| Crystal | Symmetry | Functional | Result |
|---|---|---|---|
| N₂OSc₃ | C2/m | DFT-r2SCAN | formation energy -2.61 eV per atom |
| AsF₆KNi | P3 | r²SCAN+U shifted to the HSE06 gap | onset of direct absorption at 1 per μm 5.57 eV; calculated onset above band gap 0.04 eV; onset of direct absorption at 10 per μm 6.68 eV; direct absorption at 589 nm 0.00 per μm; efficiency of an ideal solar cell 0.5 μm thick by direct absorption 0.0 % |
| Sr2IrNbO6 | P21/m | DFT-r2SCAN | energy above hull 31 meV/atom; cohesive energy 6.01 eV/atom; density 7.30 g/cm³; formation energy with spin-orbit coupling -2.597 eV/atom |
| Co₅Fe₃ | Cmmm | DFT-r2SCAN | bulk modulus 199 GPa |